First-principles data

Calculations on C₃I₆OY₇ (space group Pmma, #51) with HSE yield a calculated band gap of 0.00 eV.